Computed values

We ran DFT-r2SCAN on MgSiO3 post-perovskite (Cmcm) (600 K) and found that its median phonon MFP for thermal transport is 3.4 nm, its thermal-conductivity-weighted median phonon group velocity is 5.0 km/s and its median τ_ph (heat carriers) is 0.67 ps.

When Ba3Sn2 (P4_32_12) is calculated with r2SCAN + SOC (remark: The undoped crystal's own electrons and holes change the coefficient by 10 μV/K or more up to 10¹⁹ per cm³ at 600 K and up to 10²⁰ at 900 K, and the second set's often at heavier doping and lower temperature too. Those values, of which some even have their sign reversed, hang on the gap, and on giving electrons and holes the same relaxation time. r2SCAN usually makes a gap too narrow. HSE06 gives these bands a gap of 0.71 eV), the a-axis Seebeck coefficient α_a (undoped, T = 300 K) is -442 μV K⁻¹ and the a-axis Seebeck coefficient α_a (undoped, T = 900 K) is -104 μV K⁻¹.